Computed values

Within r2SCAN+rVV10, C11H18N4O2S2 (space group P-1) is found to have a C–H nearest-neighbor distance of 1.09 Å, an O–N nearest-neighbor distance of 1.26 Å, a C–N nearest-neighbor distance of 1.35 Å and a C–S nearest-neighbor distance of 1.81 Å.
orthorhombic Br (space group Cmce) was studied in r2SCAN+rVV10, where its distance between nearest bromine atoms equals 2.36 Å.
Within DFT (r2SCAN), monoclinic Sr-Ag-Zn compound Sr8Ag2Zn (space group Cm) is found to have a Sr–Ag nearest-neighbor distance of 3.23 Å and a Sr–Zn nearest-neighbor distance of 3.32 Å.
monoclinic C13H14BrNO3 (space group C2) was studied in r2SCAN+rVV10, where its C–H nearest-neighbor distance equals 1.08 Å, its C–O nearest-neighbor distance equals 1.22 Å, its C–N nearest-neighbor distance equals 1.36 Å, its distance between nearest carbon atoms equals 1.39 Å and its C–Br nearest-neighbor distance equals 1.98 Å.
orthorhombic Th-Cu-Al compound ThCu3Al2 (space group Cmmm) was studied in DFT (r2SCAN), where its distance between nearest copper atoms equals 2.53 Å, its Cu–Al nearest-neighbor distance equals 2.59 Å and its Th–Cu nearest-neighbor distance equals 3.02 Å.
Within DFT (r2SCAN), orthorhombic vanadium molybdenum silicide V12MoSi3 (space group Pmmm) is found to have a distance between nearest vanadium atoms of 2.28 Å, a V–Si nearest-neighbor distance of 2.59 Å and a V–Mo nearest-neighbor distance of 2.63 Å.
rhombohedral Sc-Pd compound Sc3Pd4 (space group R-3) was studied in DFT (r2SCAN), where its Sc–Pd nearest-neighbor distance equals 2.74 Å and its distance between nearest palladium atoms equals 2.77 Å.
Ba3Pd2Ag3 (space group Cmcm) was studied in DFT (r2SCAN), where its Pd–Ag nearest-neighbor distance equals 2.74 Å and its Ba–Pd nearest-neighbor distance equals 3.34 Å.
Sr3Co2TiO9 (space group C2) was studied in r2SCAN+U, where its Co–O nearest-neighbor distance equals 1.78 Å, its Ti–O nearest-neighbor distance equals 1.85 Å and its Sr–O nearest-neighbor distance equals 2.62 Å.
Within DFT (r2SCAN), hexagonal scandium iron germanide Sc2Fe3Ge (space group P63/mmc) is found to have a distance between nearest iron atoms of 2.42 Å, a Fe–Ge nearest-neighbor distance of 2.54 Å and a Sc–Fe nearest-neighbor distance of 2.91 Å.
monoclinic zinc manganese fluoride Zn3MnF8 (space group Cm) was studied in r2SCAN+U, where its Zn–F nearest-neighbor distance equals 1.90 Å and its Mn–F nearest-neighbor distance equals 1.97 Å.
Within DFT (r2SCAN), cubic palladium platinum copper antimonide PdPtCuSb (space group F-43m) is found to have a Pd–Cu nearest-neighbor distance of 2.74 Å, a Pd–Sb nearest-neighbor distance of 2.74 Å and a Pt–Cu nearest-neighbor distance of 2.74 Å.